1. Th₃B₂C₃ in P2/m, #10: DFT (r2SCAN) unit cell volume (8 atoms) 129.5 Å³, volume per atom 16.19 Å³
2. MgCdHg₂S₄ in I4̄2m, #121: PET-OMAD-S (machine-learned potential) volume of the conventional unit cell (16 atoms) 390.3 Å³, volume per atom 24.39 Å³
3. YNi2Cd in P63/mmc: PET-OMat-S (machine-learned potential) unit cell volume 141.1 Å³, number of formula units Z 2
4. alpha-quartz GeO₂: rigid-ion Morse (force field) cell volume 149.6 Å³, number of formula units Z 3, volume per atom 16.62 Å³
5. MoReSe₄ in P6̄m2, #187: rev-vdW-DF2 unit cell volume 121.3 Å³, number of atoms in the cell 6
6. LuIn2Ga in P4/mmm: SevenNet-0 (machine-learned potential) volume of the conventional unit cell (Z = 1) 90.98 Å³
7. Rh₃Ni₅ in Cmmm, #65: DFT (PBEsol) unit-cell volume 186.1 Å³, number of atoms in the cell 16, volume per atom 11.63 Å³
8. rocksalt YS in Fm3̄m, #225: optB88-vdW cell volume V (Z = 4) 169.3 Å³, volume per atom 21.17 Å³
9. PbSi₃CGe₃ in Amm2, #38: hybrid DFT (HSE06) volume of the conventional unit cell (16 atoms) 304.6 Å³
10. MgB₄ in Pnma, #62: DFT (PBEsol) cell volume V (20 atoms) 176.6 Å³
11. NdZnSbO in P4/nmm, #129: MACE-MPA-0 (machine-learned potential) volume of the unit cell (8 atoms) 168.6 Å³
12. rock-salt ScBi in Fm-3m: PET-OMAD-S (machine-learned potential) volume of the unit cell (Z = 4) 209.2 Å³
13. Ba2N in P-3m1: DFT (r2SCAN) cell volume V 106.5 Å³, number of atoms in the cell 3
14. Ba₆IrF in R3̄, #148: DFT (r2SCAN) unit-cell volume (hexagonal axes) 1099 Å³, number of atoms in the cell 24
15. LaCuAl₅ in P4/mmm, #123: PET-OMAD-S (machine-learned potential) cell volume V 130.4 Å³, number of formula units Z 1, volume per atom 18.63 Å³
16. CaMgAs in P4/nmm, #129: DFT (r2SCAN) cell volume 138.2 Å³, number of formula units Z 2, volume per atom 23.04 Å³
17. BeSi4S9 in P42/mnm: DFT (r2SCAN) volume of the conventional unit cell (56 atoms) 1286 Å³, volume per atom 22.96 Å³
18. Sc₂GeSe₄ in C2/m, #12: DFT (r2SCAN) unit cell volume (14 atoms) 342.9 Å³
19. PbZrO₃ in Pbam, #55: DFT (r2SCAN) unit cell volume (40 atoms) 575.2 Å³
20. PbMoSe₄ in I4₁/a, #88: PET-OMat-S (machine-learned potential) volume of the unit cell (Z = 4) 705.9 Å³
21. PbAlO(BO₃) in Pnma, #62: HSEsol volume of the unit cell (Z = 4) 317.5 Å³, volume per atom 11.34 Å³
22. Sn₅HgSe₆ in C2/m, #12: DFT (PBEsol) volume of the conventional unit cell (24 atoms) 616.9 Å³
23. Hg₂BrI in P4₂cm, #101: r²SCAN+D3(BJ) conventional cell volume 263.0 Å³, number of atoms in the cell 8, volume per atom 32.87 Å³
24. TiMoN in I4₁md, #109: PET-OMat-S (machine-learned potential) unit-cell volume 148.5 Å³, number of atoms in the cell 12
25. LaYV₂O₈ in I4̄m2, #119: DFT (r2SCAN) volume of the conventional unit cell 342.3 Å³, number of atoms in the cell 24
26. Sc₆CO₅ in C2/m, #12: DFT (r2SCAN) volume of the unit cell (Z = 2) 270.7 Å³
27. Bi₂S₃ in R3̄m, #166: r²SCAN+rVV10 cell volume (hexagonal axes) 392.6 Å³, number of atoms in the cell 15, volume per atom 26.17 Å³
28. Ti₂AgCu in P4mm, #99: MACE-MPA-0 (machine-learned potential) unit-cell volume (4 atoms) 63.78 Å³
29. Si₄Ge₃Sn in Pmm2, #25: SevenNet-0 (machine-learned potential) unit cell volume 184.9 Å³, number of atoms in the cell 8
30. Hf4TaN5 in I4/mmm: DFT (r2SCAN) conventional cell volume 227.6 Å³, number of formula units Z 2
31. Rb₂K₂O(O₂) in Pmmm, #47: r²SCAN+rVV10 conventional cell volume 152.9 Å³, number of atoms in the cell 7, volume per atom 21.84 Å³
32. CaSi2 in P63mc: DFT (r2SCAN) cell volume 131.8 Å³, number of atoms in the cell 6